First-principles data

compound, symmetry, functional, MLIP-predicted bulk modulus (Reuss average) at room temperature [GPa], lab value
beryllium silicate, R3̄, "a learned potential, Reuss's bound at 300 K, on a structure that the potential relaxed and DFT didn't", 187.0, "bulk modulus 212.8 GPa (phenacite, single crystal, 298 K, adiabatic)"